First-principles data

Ba<sub>2</sub>CrWO<sub>6</sub> (I4/mmm) by r²SCAN+U (remark: the magnetic order is undecided) => largest atomic moment 2.39 μB, magnetisation 0.00 T, lead of parallel spins over the best other order -13 meV per magnetic atom
CuAu-ordered CuAlSe<sub>2</sub> (P-4m2) by r²SCAN => density 4.78 g/cm³, energy above competing phases 12 meV/atom, cohesive energy 3.88 eV/atom; vs experiment: CuAlSe2 (chalcopyrite, I-42d): density = 4.7 g/cm³
BaSb2O6 (P-31m) by HSE06 => theoretical band gap 4.88 eV
MgSb<sub>2</sub>Te<sub>4</sub> (C2/m) by r²SCAN+rVV10 => density 5.66 g/cm³, energy above competing phases 18 meV/atom, cohesive energy 2.83 eV/atom